DFT results

L12 PtNi3 (shear strain of +3.6% between the [110] and [001] directions) was studied in PBEsol+DMFT, where its Sommerfeld coefficient equals 41.08 mJ/(mol K²). Within r²SCAN, La2NiPt6Ge (No. 12) is found to have an E_hull of 86 meV/atom, a cohesive energy of 5.89 eV per atom, a N(EF) of 0.40 per eV per atom, an unrenormalised electronic heat capacity coefficient of 9.3 mJ/(mol K²), a mass density of 13.16 g/cc and a heat of formation with spin-orbit effects included of -0.808 eV per atom. BaCu6Si2 (No. 123) was studied in r²SCAN, where its E_hull equals 74 meV/atom, its cohesive energy equals 3.99 eV per atom, its N(EF) equals 0.36 per eV per atom, its unrenormalised electronic heat capacity coefficient equals 7.74 mJ/(mol K²) and its mass density equals 6.38 g/cc. Within r²SCAN, Cs2KPa2O7 (No. 139) is found to have an E_hull of 34 meV/atom, a cohesive energy of 5.84 eV per atom, a N(EF) of 0.43 per eV per atom, an unrenormalised electronic heat capacity coefficient of 12.2 mJ/(mol K²), a mass density of 6.33 g/cc and a heat of formation with spin-orbit effects included of -2.982 eV per atom. Within r²SCAN, amorphous W0.79Ta0.21 alloy (remark: a learned potential made the glass; some cells are partly ordered) is found to have a N(EF) of 0.70 per eV per atom and a Sommerfeld parameter γ without mass enhancement of 2.0 ×10⁻⁴ k_B/K per atom. Within r²SCAN+rVV10, KGeH (No. 11) is found to have an isochoric molar heat capacity at 50 K of 22.8 J/(mol K), an isochoric molar heat capacity at 100 K of 39.0 J/(mol K), an isochoric molar heat capacity at 200 K of 49.5 J/(mol K), an isochoric molar heat capacity at 298 K of 55.5 J/(mol K), an isochoric molar heat capacity at 600 K of 64.8 J/(mol K) and an isochoric molar heat capacity at 1000 K of 69.9 J/(mol K). Within r²SCAN+rVV10, InAl2As3 (No. 9) is found to have an isochoric molar heat capacity at 50 K of 38.4 J/(mol K), an isochoric molar heat capacity at 100 K of 79.2 J/(mol K), an isochoric molar heat capacity at 200 K of 121.2 J/(mol K), an isochoric molar heat capacity at 298 K of 135.0 J/(mol K), an isochoric molar heat capacity at 600 K of 145.8 J/(mol K) and an isochoric molar heat capacity at 1000 K of 148.2 J/(mol K). Within PBEsol+DMFT, a (11-20) slab of Ir2CoAl (No. 156) (4.1 Å thick film) is found to have a Sommerfeld coefficient of 18.424 mJ/(mol K²). magnesium hexafluorostannate (MgSnF6) (No. 148) was studied in r²SCAN, where its isochoric molar heat capacity at 50 K equals 29.6 J/(mol K), its isochoric molar heat capacity at 100 K equals 77.6 J/(mol K), its isochoric molar heat capacity at 200 K equals 135.2 J/(mol K), its isochoric molar heat capacity at 298 K equals 162.4 J/(mol K), its isochoric molar heat capacity at 600 K equals 188.8 J/(mol K) and its isochoric molar heat capacity at 1000 K equals 195.2 J/(mol K). BaAg2Bi2 (No. 11) was studied in r²SCAN+rVV10, where its E_hull equals 17 meV/atom, its cohesive energy equals 3.20 eV per atom, its N(EF) equals 0.38 per eV per atom, its unrenormalised electronic heat capacity coefficient equals 4.45 mJ/(mol K²), its mass density equals 8.91 g/cc and its heat of formation with spin-orbit effects included equals -0.463 eV per atom. Within PBEsol+DMFT, Co2BiCu2In (No. 156) is found to have a Sommerfeld coefficient of 20.988 mJ/(mol K²). Ag4Al (No. 198) was studied in r²SCAN, where its E_hull equals 0.0 meV/atom, its cohesive energy equals 3.08 eV per atom, its N(EF) equals 0.25 per eV per atom, its unrenormalised electronic heat capacity coefficient equals 2.95 mJ/(mol K²) and its mass density equals 9.02 g/cc.